Computed values

When LaYLuAlO6 (space group R3) is calculated with r2SCAN, the cell volume V (hexagonal axes) is 373.2 Å³ and the number of formula units Z is 3. When CABB double perovskite is calculated with SevenNet-l3i5 (machine-learned potential), the unit cell volume (40 atoms) is 1513 Å³.